Nb3Se2 (I4/mmm), scheme: MBD-FI, parts: layers by HSE06+TS -> exfoliation energy in HSE06+TS 72.7 meV/Å²